DFT results

AuNi3O (Pm-3m) | r2SCAN | Poisson's ratio (Hill average) 0.379 | longitudinal speed of sound in a polycrystal 4.878 km/s | transverse speed of sound in a polycrystal 2.152 km/s | elastic Debye temperature 322.3 K
AgBaLuSe3 (Cmcm) | r2SCAN+rVV10 | distance to the next valence band 0.01 eV
Al3GaO6 (R-3), Al monovacancy, Wyck. 6c, x/a = 0, y/b = 0, z/c = 0.43 | r2SCAN with HSE06 band edges | transition level above valence band (-2/-3) 3.25 eV | transition level below conduction band (-2/-3) 3.63 eV
In2Mg4NiPt (P-6m2) | r2SCAN (remark: metallic, and in good metals electrons carry most of the heat) | bulk over shear modulus 2.38 | longitudinal sound speed 4.44 km/s | transverse sound speed 2.30 km/s | mean sound speed 2.58 km/s | Debye temperature 288 K | minimum lattice thermal conductivity 0.71 W/(m K)
In2CrSnBr6 (P-1) | r2SCAN+U+rVV10 shifted to the HSE06 gap | refractive index at 589 nm (at 33° from a) 2.28 | refractive index at 589 nm (at 23° from c) 2.35 | refractive index at 589 nm (at 9° from b) 2.39
CuGa2Rh (I-4m2) | r2SCAN (remark: metallic, and in good metals electrons carry most of the heat) | bulk over shear modulus 2.97 | longitudinal sound speed 5.03 km/s | transverse sound speed 2.43 km/s | mean sound speed 2.73 km/s | Debye temperature 341 K | minimum lattice thermal conductivity 0.97 W/(m K)
B2BaGeS6 (P1) | r2SCAN | electron density of states mass 3.0 m_e | effective density of conduction states at 300 K 1.3e+20 per cm³ | distance to the next conduction band 0.31 eV | hole mass 2.4 m_e | hole density of states mass 6.2 m_e | effective density of valence states at 300 K 3.9e+20 per cm³
BaSrTiS4 (P21/m), S vacancy, site 2e at 0.92 0.25 0.64, in the growth that favours it most | r2SCAN+rVV10 with HSE06 band edges (remark: further charges may be stable) | formation energy with Fermi level in mid gap 1.14 eV
La2Pt3Ga4Sn (P-4m2) | r2SCAN | states at the Fermi level 0.50 per eV per atom
AuCuIn2S4 (Fmm2), S monovacancy, Wyckoff position 8c at (0, 0.25, 0.1), growth conditions giving the defect its lowest formation energy | r2SCAN with HSE06 band edges (remark: further charges may be stable) | formation energy with Fermi level at valence band top (charge +2) 0.41 eV | formation energy with Fermi level at valence band top (charge 0) 1.71 eV | formation energy with Fermi level at valence band top (charge -1) 3.48 eV | formation energy with Fermi level at valence band top (charge -2) 5.32 eV
YScCr2O6 (R3) | r2SCAN+U and HSE06 | static dielectric constant 14.2
Tb2OsB6 (Pbam), 189Os Mössbauer spectrum | r2SCAN | isomer shift against a source of ¹⁸⁹Ir (Os) 0.08 mm/s